Calculated properties

r2SCAN+U run on NaTl₂PuCl₆ (P2₁/c, #14) finished: energy above the hull (EAH) = 23 meV atom⁻¹, density = 4.95 g cm⁻³